Simulation summary

Compound  Space group  Case  Functional  Result
(100) Zn₂AgSc₃ surface  No. 123  outermost layer half a plane of AgZn₂, subsurface 3 Sc  r2SCAN  surface relaxation Δz of the outer Ag atoms (relative to the slab center, outward positive) -0.01 angstrom; surface relaxation Δz of the outer Zn atoms (relative to the slab center, outward positive) -0.07 angstrom
(111) NaCl-type YP surface  -  outermost layer half a plane of P, subsurface Y  r2SCAN  surface relaxation Δz of the outer P atoms (relative to the slab center, outward positive) -0.20 angstrom
NiRu2Ga3  Cmmm  (110) surface, ending in half a plane of Ni over Ga  r2SCAN  surface relaxation Δz of the outer Ni atoms (relative to the slab center, outward positive) -0.28 angstrom
(100) Ga₄As₃N surface  No. 215  outermost layer half a plane of As, subsurface 2 Ga  r2SCAN  surface relaxation Δz of the outer As atoms (relative to the slab center, outward positive) 0.04 angstrom
(100) Mo₂InBi₃O₁₂ surface  No. 15  outermost layer O, subsurface O and Mo  r2SCAN  surface relaxation Δz of the outer O atoms (relative to the slab center, outward positive) -0.34 angstrom
(010) RhMg₂Ca surface  No. 62  outermost layer Mg, subsurface CaRh  r2SCAN  surface relaxation Δz of the outer Mg atoms (relative to the slab center, outward positive) -0.05 angstrom
(101) Rh₂YbSi₂ surface  No. 139  outermost layer half a plane of Yb, subsurface Rh  r2SCAN  surface relaxation Δz of the outer Yb atoms (relative to the slab center, outward positive) -0.20 angstrom
(101̄1) HfPdF₆ surface  No. 148  outermost layer half a plane of Pd, subsurface F  r2SCAN  surface relaxation Δz of the outer Pd atoms (relative to the slab center, outward positive) -1.04 angstrom
(010) Zn₂CdS₃ surface  No. 9  outermost layer CdZnS, subsurface S  r2SCAN  surface relaxation Δz of the outer Cd atoms (relative to the slab center, outward positive) -0.39 angstrom; surface relaxation Δz of the outer Zn atoms (relative to the slab center, outward positive) -0.49 angstrom; surface relaxation Δz of the outer S atoms (relative to the slab center, outward positive) 0.10 angstrom
(011̄5) Ga₂La₂Te surface  No. 166  outermost layer Ga, subsurface La  r2SCAN+rVV10  surface relaxation Δz of the outer Ga atoms (relative to the slab center, outward positive) -0.08 angstrom
TiP2  Pnma  (210) surface, ending in Ti over P  r2SCAN  surface relaxation Δz of the outer Ti atoms (relative to the slab center, outward positive) -0.30 angstrom
(110) AlNi₉B₈ surface  No. 63  outermost layer B, subsurface Ni₃B₂  r2SCAN  surface relaxation Δz of the outer B atoms (relative to the slab center, outward positive) -0.23 angstrom